First-principles data

At the HSE level, Te on Bi's site in Sm3Au3Bi4 [I-43d] (remark: 4f levels left out) shows a donor level (0/+) above E_v of 0.77 eV and a donor level (0/+) below E_c of 0.00 eV.

According to DD-RSH-CAM, F on O's site in wurtzite BeO [P63mc] (remark: further charges may be stable) has a transition level (−/+) above E_v of 9.31 eV and a transition level (−/+) below E_c of 2.40 eV.

At the HSE level, the point defect Te_Bi in Bi1 O3 Y3 [C2/m] shows a transition level (−/+) above E_v of 0.34 eV and a transition level (−/+) below E_c of 0.37 eV.

According to DD-RSH-CAM, the point defect Alᵢ in Al2 Ba3 F12 [Pnnm] has an acceptor level (−/0) above E_v of 10.62 eV, an acceptor level (−/0) below E_c of 2.37 eV, a transition level (3−/−) above E_v of 10.75 eV and a transition level (3−/−) below E_c of 2.24 eV.

At the r2SCAN with HSE06 band edges level, the point defect Hᵢ in defect chalcopyrite zinc thiogallate [I4̄] shows a transition level (−/+) above E_v of 2.55 eV and a transition level (−/+) below E_c of 0.99 eV.

According to r2SCAN with HSE06 band edges, the point defect V_F in Ag1 Bi1 F4 [P4/mmm] has a transition level (−/+) above E_v of 2.96 eV and a transition level (−/+) below E_c of 0.85 eV.

At the r2SCAN with HSE06 band edges level, the point defect P_Si in orthorhombic ruthenium sesquisilicide (Wyckoff position 8d at (0.07, 0.21, 0.94)) (remark: further charges may be stable) shows a donor level (0/+) above E_v of 1.09 eV and a donor level (0/+) below E_c of 0.01 eV.

According to r2SCAN+rVV10 with HSE06 band edges, Cl on O's site in V2O3(SeO3)2 [P21/c] (site 4e at 0.06 0.54 0.84) (remark: further charges may be stable) has a donor level (0/+) above E_v of 2.41 eV and a donor level (0/+) below E_c of 0.89 eV.

According to HSE, the point defect Be_Al in Al2 Mg1 O6 Ti1 [R3] (3a site at (0, 0, 0.21)) has an acceptor level (−/0) above E_v of 0.90 eV and an acceptor level (−/0) below E_c of 4.34 eV.

At the HSE level, the point defect F_Se in Ag2 Al2 S1 Se3 [C2] (2a site at (0, 0.71, 0)) shows a transition level (−/+) above E_v of 2.00 eV and a transition level (−/+) below E_c of 0.50 eV.

According to r²SCAN, the point defect Caᵢ in a-O₆₆.₆₇Hf₃₃.₃₃ (site average) (remark: the same calculation in HSE06 failed its lab check; a learned potential made the glass) has a double donor level (+/2+) above E_v of 3.63 eV, a donor level (0/+) above E_v of 3.80 eV and a transition level (0/2+) above E_v of 3.71 eV.

According to HSE, the point defect La_Sr in Au2 O4 Sr1 [I4₁/a] (remark: further charges may be stable) has a donor level (0/+) above E_v of 2.77 eV and a donor level (0/+) below E_c of 0.49 eV.

At the r2SCAN with HSE06 band edges level, O vacancy in RbHSO4 [Pc] (site 2a at 0.5 0.19 0.08) (remark: further charges may be stable) shows a double donor level (+/2+) above E_v of 0.95 eV, a double donor level (+/2+) below E_c of 6.42 eV, a donor level (0/+) above E_v of 1.59 eV and a donor level (0/+) below E_c of 5.78 eV.

According to r2SCAN with HSE06 band edges, the point defect Hᵢ in Ga1 S6 Y3 [Cmc2₁] has a transition level (−/+) above E_v of 1.79 eV and a transition level (−/+) below E_c of 1.31 eV.

At the r2SCAN with HSE06 band edges level, Se on Sb's site in half-Heusler ScPtSb [F-43m] (remark: further charges may be stable) shows a donor level (0/+) above E_v of 0.90 eV and a donor level (0/+) below E_c of 0.04 eV.

At the r2SCAN with HSE06 band edges level, the point defect Se_Sb in half-Heusler HfCoSb (remark: further charges may be stable) shows a donor level (0/+) above E_v of 1.44 eV and a donor level (0/+) below E_c of 0.03 eV.

At the r2SCAN with HSE06 band edges level, the point defect Co_Mg in Mg3 N4 Si1 Sr1 [I4₁/a] (Wyck. 16f, x/a = 0.02, y/b = 0.41, z/c = 0.56) shows a double donor level (+/2+) above E_v of 0.37 eV, a double donor level (+/2+) below E_c of 3.39 eV, a donor level (0/+) above E_v of 1.31 eV, a donor level (0/+) below E_c of 2.46 eV, an acceptor level (−/0) above E_v of 2.67 eV and an acceptor level (−/0) below E_c of 1.09 eV.

At the r2SCAN with HSE06 band edges level, the point defect C_P in Cd2 Ge1 P4 Si1 [I4̄] shows an acceptor level (−/0) above E_v of 0.03 eV and an acceptor level (−/0) below E_c of 2.05 eV.

At the DD-RSH-CAM level, the point defect Se_Zn in Hg1 Se2 Zn1 [I4̄2d] (remark: further charges may be stable) shows a double donor level (+/2+) above E_v of 0.43 eV, a double donor level (+/2+) below E_c of 0.93 eV, a donor level (0/+) above E_v of 0.61 eV and a donor level (0/+) below E_c of 0.75 eV.

According to HSE, the point defect C_O in MgSO₄ (magnesium sulphate) [Pnma] (Wyckoff position 8d at (0.12, 0.07, 0.34)) has a double acceptor level (2−/−) above E_v of 5.00 eV and a double acceptor level (2−/−) below E_c of 2.84 eV.

According to DD-RSH-CAM, the point defect Iᵢ in vacancy-ordered double perovskite cesium hexaiodotellurate has a donor level (0/+) above E_v of 1.78 eV, a donor level (0/+) below E_c of 0.48 eV, an acceptor level (−/0) above E_v of 1.84 eV and an acceptor level (−/0) below E_c of 0.42 eV.

According to DD-RSH-CAM, the point defect V_Sr in Ca3 Hf4 O12 Sr1 [Pm] (remark: further charges may be stable) has a transition level (3+/4+) above E_v of 0.98 eV, a transition level (3+/4+) below E_c of 6.53 eV, a triple donor level (2+/3+) above E_v of 1.28 eV, a triple donor level (2+/3+) below E_c of 6.24 eV, a transition level (−/2+) above E_v of 1.99 eV and a transition level (−/2+) below E_c of 5.52 eV.

At the r2SCAN with HSE06 band edges level, the point defect In_Bi in Bi3 In5 S12 [C2/m] (Wyck. 4i, x/a = 0.45, y/b = 0, z/c = 0.29) (remark: further charges may be stable) shows a transition level (2−/0) above E_v of 1.71 eV and a transition level (2−/0) below E_c of 0.38 eV.

At the HSE level, the point defect Si_Al in a-O₆₃.₆₄Zr₁₈.₁₈Al₁₈.₁₈ (site average) (remark: this method failed its lab check; a learned potential made the glass; the carrier often lies away from the defect) shows a donor level (0/+) above E_v of 4.51 eV, a donor level (0/+) below E_c of 0.76 eV, an acceptor level (−/0) above E_v of 4.70 eV, an acceptor level (−/0) below E_c of 0.58 eV, a transition level (−/+) above E_v of 4.60 eV and a transition level (−/+) below E_c of 0.67 eV.

According to r²SCAN, the point defect N_O in anatase titania [I4₁/amd] (remark: the host may rearrange around N_O(+7); N_O(+7) may not be converged) has a transition level (5+/7+) above E_v of 0.59 eV.

According to HSE, the point defect Li_Mg in antifluorite dimagnesium carbide has an acceptor level (−/0) above E_v of 0.09 eV and an acceptor level (−/0) below E_c of 1.31 eV.

At the HSE level, the point defect Srᵢ in SrSnO₃ (strontium stannate) [Cmcm] (remark: further charges may be stable) shows a transition level (0/2+) above E_v of 3.47 eV and a transition level (0/2+) below E_c of 0.66 eV.

According to DD-RSH-CAM, the point defect Zr_Lu in Lu3 O6 Sc1 [R3̄] has a donor level (0/+) above E_v of 6.59 eV, a donor level (0/+) below E_c of 0.72 eV, an acceptor level (−/0) above E_v of 6.61 eV, an acceptor level (−/0) below E_c of 0.71 eV, a double acceptor level (2−/−) above E_v of 7.07 eV and a double acceptor level (2−/−) below E_c of 0.25 eV.

At the r2SCAN with HSE06 band edges level, the point defect C_O in Cd₂B₂O₅ (cadmium pyroborate) [P1̄] (Wyck. 2i, x/a = 0.27, y/b = 0.7, z/c = 0.06) shows a double acceptor level (2−/−) above E_v of 4.07 eV.

At the HSE level, the point defect Liᵢ in a-O₆₂.₅Al₂₅Si₁₂.₅ (site average) (remark: this method failed its lab check; a learned potential made the glass; HSE06 spreads holes too much in silica; the carrier often lies away from the defect) shows a donor level (0/+) above E_v of 5.43 eV and a donor level (0/+) below E_c of 0.31 eV.

At the HSE level, the point defect Zr_La in Cu1 Ge1 La3 S7 [P6₃] shows a donor level (0/+) above E_v of 2.01 eV, a donor level (0/+) below E_c of 0.70 eV, a transition level (3−/0) above E_v of 2.48 eV and a transition level (3−/0) below E_c of 0.23 eV.

According to r²SCAN, the V_O–V_Ga complex in β-gallium(III) oxide [C2/m] (remark: a lower state of v_Ga–v_O(+2) may be missing; v_Ga–v_O can rearrange into a lower defect) has a transition level (0/2+) above E_v of 0.19 eV.